Computed values

| Crystal | Symmetry | System | Theory | Remark | Result |
|---|---|---|---|---|---|
| α-B6O | - | fluorine-for-oxygen substitution, at the defect's most favorable μ limit | r²SCAN with HSE06 band edges | - | defect formation energy of the +1 charge state for EF at the valence band edge 0.51 eV; defect formation energy of the 0 charge state for EF at the valence band edge 2.91 eV; defect formation energy of the -1 charge state for EF at the valence band edge 5.64 eV |
| thoreaulite (SnTa2O6) | - | native tantalum interstitial, at the defect's most favorable μ limit | r²SCAN with HSE06 band edges | - | defect formation energy of the +5 charge state for EF at the valence band edge -3.99 eV; defect formation energy of the +4 charge state for EF at the valence band edge -2.20 eV; defect formation energy of the +2 charge state for EF at the valence band edge 2.34 eV; defect formation energy of the +1 charge state for EF at the valence band edge 4.57 eV; defect formation energy of the 0 charge state for EF at the valence band edge 6.95 eV |
| Mg3SeS2 | Immm | sulfur vacancy, at the defect's most favorable μ limit | r²SCAN with HSE06 band edges | further charges may be stable | defect formation energy of the +2 charge state for EF at the valence band edge -2.78 eV; defect formation energy of the +1 charge state for EF at the valence band edge -0.90 eV; defect formation energy of the 0 charge state for EF at the valence band edge 1.43 eV |
| zinc-blende InAs | F-43m | lanthanum-for-indium substitution, at the defect's most favorable μ limit | r²SCAN+rVV10 with HSE06 band edges | - | defect formation energy of the +2 charge state for EF at the valence band edge 2.33 eV; defect formation energy of the 0 charge state for EF at the valence band edge 2.09 eV |